ordered Cu$_2$SiSe$_{2.5}$S$_{0.5}$ in Cm, #8
functional: LDA
remark: doubtful: it includes the strain energy of another functional's geometry
E$_{mix}$ (ref. Cu$_2$SiS$_3$ and Cu$_2$SiSe$_3$, both Cmc21): 7.641 meV/atom